Computed values

[MACE-MPA-0 (machine-learned potential)] MnMg3Se4 (P-42m): cell volume V (8 atoms) = 215.1 Å³
[MACE-MPA-0 (machine-learned potential)] LaWO4 (Cmmm): volume of the conventional unit cell = 180.5 Å³, number of formula units Z = 2
[r2SCAN] Hf5W (Cmmm): cell volume V (12 atoms) = 253.7 Å³
[r2SCAN] K3Ra2BaSb3 (Imm2): volume of the conventional unit cell (Z = 2) = 872.5 Å³, volume per atom = 48.47 Å³
[r²SCAN+rVV10] Bi2ZnTiO6 (Pm): unit cell volume (10 atoms) = 135.6 Å³, volume per atom = 13.56 Å³
[PET-MAD-S 1.6 (machine-learned potential)] BaCuZnGa2 (I-4m2): cell volume V = 209.8 Å³, number of atoms in the cell = 10
[r²SCAN+rVV10] KCuS (Cmcm): unit-cell volume (12 atoms) = 317.4 Å³
[AM05] Ba2CdCaSe4 (P2/m): unit cell volume (Z = 1) = 235.7 Å³, volume per atom = 29.46 Å³
[PET-OMat-S (machine-learned potential)] Pd2InSn (P4/mmm): conventional cell volume = 74.24 Å³, number of atoms in the cell = 4
[r2SCAN] CaMg15Ge16AsN31 (P1): cell volume V = 775.7 Å³, number of atoms in the cell = 64, volume per atom = 12.12 Å³
[PBEsol] C15 ZrMo2: conventional cell volume (24 atoms) = 427.7 Å³
[PBE+D3(BJ)] Ba4Cl5F3 (Pm): conventional cell volume = 314.6 Å³, number of atoms in the cell = 12
[PBEsol] PbTiO3 (R3m): unit cell volume (hexagonal axes, 15 atoms) = 184.7 Å³, volume per atom = 12.31 Å³
[LDA] Pb3C2Ge (P63mc): volume of the unit cell = 249.1 Å³, number of atoms in the cell = 12, volume per atom = 20.76 Å³
[PET-OMAD-S (machine-learned potential)] Ag2Al2Se3S (C2): unit cell volume = 369.4 Å³, number of formula units Z = 2
[r2SCAN] Ga7Ge2 (C2/m): volume of the unit cell = 1450 Å³, number of formula units Z = 8